Computed values

CaMgGe2O6 in C2/c, Ge on Mg's site by r2SCAN with HSE06 band edges (remark: further charges may be stable) → transition level ε(+2/0) measured from the VBM 3.76 eV, transition level ε(+2/0) measured down from the CBM 1.41 eV
monoclinic Lu6Ge4O17 in #13, O vacancy, site multiplicity 2, Wyckoff letter e, coordinates 0 0.53 0.25 by DFT-HSE06 (remark: further charges may be stable) → transition level ε(+2/0) measured from the VBM 2.17 eV, transition level ε(+2/0) measured down from the CBM 3.21 eV
cubic Y2O3, Zn atom occupying an Y lattice site by DFT-HSE06 (remark: some electrons of Zn_Y(-3) may be the host's own) → transition level ε(-1/-3) measured from the VBM 5.34 eV, transition level ε(-1/-3) measured down from the CBM 0.32 eV
tetragonal Ba4In2Te2Se5 in #127, Ba vacancy, Wyckoff position 4g (0.15, 0.66, 0) by DFT-HSE06 (remark: further charges may be stable) → transition level ε(0/-2) measured from the VBM 0.82 eV, transition level ε(0/-2) measured down from the CBM 1.84 eV